Q: What does r²SCAN give for AsO4Rb3 [No. 62]?
A: The 4p orbital population per Rb atom (occupied states) is 6.0, the centroid of the occupied Rb 4p PDOS (E_VBM = 0) is -9.17 eV, the 4s orbital population per As atom (occupied states) is 0.5, the centroid of the occupied As 4s PDOS (E_VBM = 0) is -6.98 eV, the 4p orbital population per As atom (occupied states) is 1.2 and the centroid of the occupied As 4p PDOS (E_VBM = 0) is -3.56 eV.